Simulation summary

At the DFT (r2SCAN) level, trigonal Pd$_{2}$In$_{3}$ (space group No. 164) shows an a-axis resistivity at 300 K of 7.8 uOhm cm and an electrical resistivity along the c axis at 300 K of 12 uOhm cm.